DFT results

| crystal | space group | functional | result |
|---|---|---|---|
| cubic perovskite RbMgF3 | - | vdW-DF | cell volume V (Z = 1) 73.92 Å³; volume per atom 14.78 Å³ |
| Ca8ZnCdO10 | R-3m | DFT (PBE) | unit cell volume (hexagonal axes, 60 atoms) 819.3 Å³ |
| B2 TiZn | - | SevenNet-l3i5 (machine-learned potential) | cell volume (Z = 1) 31.18 Å³ |
| Al4NPAs2 | R3m | PET-MAD-S 1.6 (machine-learned potential) | conventional cell volume (hexagonal axes) 454.3 Å³; number of atoms in the cell 24 |
| defect chalcopyrite CdGa2Se4 | - | r2SCAN+rVV10 | volume of the conventional unit cell (14 atoms) 357.1 Å³ |
| Zr2TaC2N | I4/mmm | MACE-MPA-0 (machine-learned potential) | unit cell volume 146.7 Å³; number of formula units Z 2; volume per atom 12.22 Å³ |
| AgIn2NiBi2 | F222 | r2SCAN+rVV10 | unit cell volume (Z = 4) 533.1 Å³ |
| fluorite-type PtSn2 | Fm-3m | DFT (PBEsol) | volume of the conventional unit cell (12 atoms) 268.6 Å³ |